Simulation summary

C4H10N12O8 in C2/c by r2SCAN+rVV10 → avg. Bader charge (C) 1.01 e, avg. Bader charge (H) 0.42 e, avg. Bader charge (O) -0.74 e, avg. Bader charge (N) -0.20 e
C15H12BrFN2O4 in P1 by r2SCAN+rVV10 → avg. Bader charge (C) 0.04 e, avg. Bader charge (H) 0.09 e, avg. Bader charge (O) -0.47 e, avg. Bader charge (N) 0.47 e, avg. Bader charge (Br) -0.07 e, avg. Bader charge (F) -0.68 e
C₂₁H₄₈N₃NaZn in P1 by r2SCAN+rVV10 → avg. Bader charge (Na) 0.86 e, avg. Bader charge (Zn) 0.87 e, avg. Bader charge (C) 0.11 e, avg. Bader charge (N) -1.15 e, avg. Bader charge (H) -0.01 e
Ca₃In in P6₃/mmc by DFT-r2SCAN → avg. Bader charge (Ca) 1.17 e, avg. Bader charge (In) -3.51 e
MnCoB2 in Pmc21 by DFT-r2SCAN → avg. Bader charge (Mn) 0.78 e, avg. Bader charge (Co) 0.22 e, avg. Bader charge (B) -0.50 e
CsGaUI₆ in P3̄1c by r2SCAN+U → avg. Bader charge (Cs) 0.86 e, avg. Bader charge (Ga) 0.60 e, avg. Bader charge (U) 2.04 e, avg. Bader charge (I) -0.58 e
CaLa3Y3 in P-1 by DFT-r2SCAN → avg. Bader charge (Ca) 1.05 e, avg. Bader charge (La) -0.24 e, avg. Bader charge (Y) -0.06 e
CaCuAg in P6̄m2 by DFT-r2SCAN → avg. Bader charge (Ca) 1.40 e, avg. Bader charge (Cu) -0.55 e, avg. Bader charge (Ag) -0.85 e
CsBiF4 in Cmcm by DFT-r2SCAN → avg. Bader charge (Cs) 0.94 e, avg. Bader charge (Bi) 2.25 e, avg. Bader charge (F) -0.80 e
Y5Ge2Sb in I4/mcm by DFT-r2SCAN → avg. Bader charge (Y) 1.38 e, avg. Bader charge (Ge) -2.18 e, avg. Bader charge (Sb) -2.20 e
GdYbRh₂B₂N₂ in P4mm by DFT-r2SCAN → avg. Bader charge (Gd) 1.86 e, avg. Bader charge (Yb) 1.69 e, avg. Bader charge (Rh) -0.53 e, avg. Bader charge (B) 0.81 e, avg. Bader charge (N) -2.06 e
InGaS3 in Cmc21 by r2SCAN+rVV10 → avg. Bader charge (In) 1.46 e, avg. Bader charge (Ga) 1.31 e, avg. Bader charge (S) -0.92 e
Cs₂TlCrF₆ in Fm3̄m by r2SCAN+U → avg. Bader charge (Cs) 0.92 e, avg. Bader charge (Tl) 0.89 e, avg. Bader charge (Cr) 2.04 e, avg. Bader charge (F) -0.79 e
Ni4PtAl in C2/m by DFT-r2SCAN → avg. Bader charge (Ni) -0.16 e, avg. Bader charge (Pt) -1.45 e, avg. Bader charge (Al) 2.09 e
FrPtAtO6 in P312 by DFT-r2SCAN → avg. Bader charge (Fr) 0.95 e, avg. Bader charge (Pt) 1.75 e, avg. Bader charge (At) 3.05 e, avg. Bader charge (O) -0.96 e
Ca2YPt4Ge3 in P-4m2 by DFT-r2SCAN → avg. Bader charge (Ca) 1.45 e, avg. Bader charge (Y) 1.65 e, avg. Bader charge (Pt) -1.20 e, avg. Bader charge (Ge) 0.08 e